Simulation summary

- C1 Hf1 N1 Ti1 in Cm, monoclinic: DFT-r2SCAN unit cell volume (Z = 4) 176.1 Å³
- MgB4 in Pnma: revPBE unit-cell volume 181.8 Å³, number of formula units Z 4, volume per atom 9.090 Å³
- LaSi2 (lanthanum disilicide) in P63mc, hexagonal: optB88-vdW volume of the conventional unit cell (Z = 2) 139.7 Å³, volume per atom 23.28 Å³
- Mo2 Ta5 in I4/mmm, tetragonal: optB86b-vdW unit-cell volume (14 atoms) 240.0 Å³
- Mo1 N2 W1 in Cc, monoclinic: DFT-r2SCAN unit cell volume 324.7 Å³, number of formula units Z 8
- Bi3 S4 in C2/m, monoclinic: r2SCAN+rVV10 unit cell volume 364.3 Å³, number of atoms in the cell 14
- NbMoPtAl5 in Pmm2: DFT-r2SCAN unit cell volume (Z = 1) 122.2 Å³
- Al1 Cl2 H1 in Immm, orthorhombic: r2SCAN+rVV10 unit cell volume 137.4 Å³, number of formula units Z 2
- O9 Sc4 V2 in P-3c1, trigonal: r2SCANh volume of the conventional unit cell (30 atoms) 333.3 Å³
- Nb1 Ni2 Si2 in I4/mmm, tetragonal: r2SCAN+rVV10 unit cell volume (10 atoms) 126.8 Å³
- Co1 Ga2 Mg1 in P21/c, monoclinic: DFT-PBE unit-cell volume (Z = 4) 246.2 Å³
- C1 Hf1 Ta1 in P3m1, trigonal: DFT-r2SCAN volume of the conventional unit cell 44.71 Å³, number of formula units Z 1
- Li1 P1 Sr1 in P63/mmc, hexagonal: DFT-r2SCAN volume of the unit cell (6 atoms) 133.3 Å³
- Au3 Mg1 Ni1 Pt5 in C2/m, monoclinic: DFT-r2SCAN cell volume V (Z = 4) 624.4 Å³, volume per atom 15.61 Å³
- H7 Mg2 Tc1 in I4/mmm, tetragonal: DFT-r2SCAN unit cell volume (Z = 2) 149.2 Å³, volume per atom 7.460 Å³
- Cu1 Pd2 V1 in P4/mmm, tetragonal: DFT (LDA) unit cell volume 51.97 Å³, number of formula units Z 1
- Hg1 Mg5 Te6 in P3m1, trigonal: DFT-PBE cell volume (Z = 1) 418.5 Å³
- delafossite copper aluminum dioxide in R-3m, rhombohedral: PW91 unit-cell volume (hexagonal axes) 123.1 Å³, number of formula units Z 3
- Ni3 Pd1 Si4 Ti4 in Pm, monoclinic: DFT-r2SCAN volume of the unit cell (Z = 1) 160.8 Å³, volume per atom 13.40 Å³
- Al1 Au1 Cu6 in P-6m2, hexagonal: rMS-RPBEl cell volume (8 atoms) 100.8 Å³
- KAuZrSe3 in P21/m: r2SCAN+rVV10 unit cell volume 300.7 Å³, number of formula units Z 2
- Bi1 Ca2 Pd3 in R-3m, rhombohedral: DFT-r2SCAN unit cell volume (hexagonal axes, Z = 3) 380.2 Å³, volume per atom 21.12 Å³
- Cu2 Hg1 Sn1 Te4 in I-42m, tetragonal: PET-MAD-S 1.6+D3(BJ) (machine-learned potential) unit cell volume 477.4 Å³, number of formula units Z 2
- CsCl-type NbRu: DFT-r2SCAN cell volume V 31.54 Å³, number of formula units Z 1